At the r2SCAN meta-GGA level, Ir9NiTi2 (P4/mmm) shows an abs. cross section per particle volume (small sphere in water, 400–700 nm) of 7.9 μm²/μm³ and an abs. cross section per particle volume (small sphere in water, 700–1350 nm) of 3.1 μm²/μm³.

According to r2SCAN meta-GGA, Ca2Rh4GeSb3 (P-4m2) has an abs. cross section per particle volume (small sphere in water, 400–700 nm) of 28 μm²/μm³ and an abs. cross section per particle volume (small sphere in water, 700–1350 nm) of 6.0 μm²/μm³.

At the r2SCAN meta-GGA level, AlAu3Y2Zn4 (P-4m2) shows an abs. cross section per particle volume (small sphere in water, 400–700 nm) of 27 μm²/μm³ and an abs. cross section per particle volume (small sphere in water, 700–1350 nm) of 4.0 μm²/μm³.

According to r2SCAN meta-GGA, AlCoMnPd (F-43m) has an abs. cross section per particle volume (small sphere in water, 400–700 nm) of 16 μm²/μm³ and an abs. cross section per particle volume (small sphere in water, 700–1350 nm) of 9.0 μm²/μm³.

According to r2SCAN meta-GGA, CuIn4Zr5 (P4/mmm) has an abs. cross section per particle volume (small sphere in water, 400–700 nm) of 15 μm²/μm³ and an abs. cross section per particle volume (small sphere in water, 700–1350 nm) of 6.7 μm²/μm³.

According to r2SCAN+rVV10, AuLa4SSe2 (P2/m) has an abs. cross section per particle volume (small sphere in water, 400–700 nm) of 26 μm²/μm³ and an abs. cross section per particle volume (small sphere in water, 700–1350 nm) of 10 μm²/μm³.

At the r2SCAN meta-GGA level, AlCa4Si3 (Pmm2) shows an abs. cross section per particle volume (small sphere in water, 400–700 nm) of 14 μm²/μm³ and an abs. cross section per particle volume (small sphere in water, 700–1350 nm) of 5.5 μm²/μm³.

At the r2SCAN meta-GGA level, RhPtSn2 (P-3m1) shows an abs. cross section per particle volume (small sphere in water, 400–700 nm) of 20 μm²/μm³ and an abs. cross section per particle volume (small sphere in water, 700–1350 nm) of 6.8 μm²/μm³.

According to r2SCAN meta-GGA, CoMgZn2 (I4/mmm) has an abs. cross section per particle volume (small sphere in water, 400–700 nm) of 10 μm²/μm³ and an abs. cross section per particle volume (small sphere in water, 700–1350 nm) of 4.3 μm²/μm³.

At the r2SCAN meta-GGA level, N5Sc4Zr (Immm) shows an abs. cross section per particle volume (small sphere in water, 400–700 nm) of 4.1 μm²/μm³ and an abs. cross section per particle volume (small sphere in water, 700–1350 nm) of 28 μm²/μm³.

At the r2SCAN meta-GGA level, BaIrNiP2 (I-4m2) shows an abs. cross section per particle volume (small sphere in water, 400–700 nm) of 21 μm²/μm³ and an abs. cross section per particle volume (small sphere in water, 700–1350 nm) of 11 μm²/μm³.

At the r2SCAN meta-GGA level, CaIn2Ni4Y2 (C2/m) shows an abs. cross section per particle volume (small sphere in water, 400–700 nm) of 20 μm²/μm³ and an abs. cross section per particle volume (small sphere in water, 700–1350 nm) of 6.3 μm²/μm³.